Computed values

Calculations on Cd4SSe2Te [R3m] (-1% biaxial strain in the (10-10) plane) with Stillinger-Weber (force field) yield a lowest optical-branch frequency at the BZ center (negative for an imaginary mode) of 44.85 cm^-1.

With PBEsol, we obtain for LuAg2Al [Fm-3m] a DOS near EF (about ±0.2 eV) of 0.359 states/eV per atom, a Fermi velocity averaged over the Fermi surface of 7.064 10⁵ m/s, a free-carrier plasma energy averaged over all directions of 5.280 eV and a ⟨ρλ⟩ (orientational average) of 13.55 10⁻¹⁶ Ω m².

With r2SCAN+rVV10, we obtain for C10H5Ag2N3O4 [Cc] an electron DOS effective mass of 3.6 m₀, an effective conduction band density of states (300 K) of 1.7e+20 cm⁻³, an energy distance from the lowest conduction band to the next of 0.07 eV, an effective mass of a hole (m*h) of 2.2 m₀, a valence band DOS mass of 4.1 m₀ and an effective density of states in the valence band at 300 K of 2.1e+20 cm⁻³.

With r2SCAN, we obtain for Sr₂Cu₅Ga₄ [Fmmm] a N(EF) of 0.38 per eV per atom.

With LDA, we obtain for Fe₆PtPdNi₄ [P4mm] a DOS near EF (about ±0.4 eV) of 0.971 states/eV per atom, a degree of spin polarisation around EF of -30.73 % and a max. atomic spin moment ms of 2.580 μ_B.

With HSE06, we obtain for Rb₅PtO₂Se [P4/mmm] a maximum absolute local magnetic moment on Pt (atomic-sphere integration) of 0.43 μ_B and a maximum absolute local magnetic moment on O (atomic-sphere integration) of 0.20 μ_B.

Calculations on rhombohedral Th₂Fe₇ [R3̄m] with r2SCAN yield an abs(m_spin) on Th (SOC) of 0.42 μ_B and a net spin moment with SOC of 15.56 μB per formula unit.

Calculations on Na on Ca's site next to Na on Ca's site in CaF2 [Fm-3m] with PBE0 yield an Eb for Na_Ca⁰ + Na_Ca⁺ -> (Na_Ca-Na_Ca)⁺ (positive = bound) of 0.43 eV, an Eb for Na_Ca⁰ + Na_Ca⁰ -> (Na_Ca-Na_Ca)⁰ (positive = bound) of 0.44 eV, an Eb for Na_Ca⁻ + Na_Ca⁰ -> (Na_Ca-Na_Ca)⁻ (positive = bound) of 0.33 eV and an Eb for Na_Ca⁻ + Na_Ca⁻ -> (Na_Ca-Na_Ca)²⁻ (positive = bound) of -0.52 eV.

With HSE06, we obtain for CaAgBiTe₃ [P2₁/m] a calculated smallest direct band-gap energy Eg,dir of 1.56 eV, a calculated band-gap energy (incl. SOC) of 0.53 eV and a calculated spin-orbit-corrected direct band-gap energy of 0.63 eV.

With r2SCAN, we obtain for the (100) surface of Y4GeO8 [Pnma] (ending in 2 O over Y and Ge) a surface energy γ of 0.79 J m⁻².

With r2SCAN, we obtain for InSiO₃ [P3̄1m] a Bader partial charge averaged over In sites of 1.37 e, a Bader partial charge averaged over Si sites of 3.33 e and a Bader partial charge averaged over O sites of -1.57 e.

With r2SCAN, we obtain for calcium tetraborate [Cmcm] (+3.6% biaxial strain in the (001) plane) an electron effective mass of 0.75 m₀.